GeAs (R3m), at 600 K; r²SCAN+rVV10; phonon frequency below which 50% of the heat is carried for a grain size of 100 nm 74 cm⁻¹; phonon frequency below which 90% of the heat is carried for a grain size of 100 nm 116 cm⁻¹
FeCo2B (Pnma), at 300 K; DFT (r2SCAN); phonon frequency below which 50% of the heat is carried for a grain size of 100 nm 122 cm⁻¹; phonon frequency below which 90% of the heat is carried for a grain size of 100 nm 219 cm⁻¹